[B1WC] chalcopyrite AgGaSe₂ in I4̄2d, No. 122: calculated min. direct gap = 1.329 eV; vs measured: band gap 1.83 eV (chalcopyrite, 300 K)
[HISS+SOC] NaPCO in R3̄, No. 148: calculated min. direct gap = 4.580 eV
[LC-ωPBE] cassiterite (SnO₂), -1% biaxial strain in the (100) plane: calculated min. direct gap = 8.568 eV; vs measured: unstrained SnO2 (rutile, P42/mnm): band gap 3.5 eV
[r²SCAN0] Rb₂Ag₂SeTe in P6̄m2, No. 187, on the lattice of K2Ag2SeTe: calculated min. direct gap = 1.881 eV